Simulation summary

[DFT (r2SCAN)] CdIn2GeN4 (Pmn21): volume of the conventional unit cell (16 atoms) = 229.4 Å³
[DFT (r2SCAN)] VBe16Sn7Ge8As32 (No. 81): cell volume V = 1335 Å³, number of atoms in the cell = 64
[r²SCAN+U] MnF2 (Pbcn): volume of the unit cell (Z = 4) = 154.7 Å³
[DFT-PBEsol] Ni3B2 (No. 74): volume of the unit cell = 182.9 Å³, number of atoms in the cell = 20, volume per atom = 9.145 Å³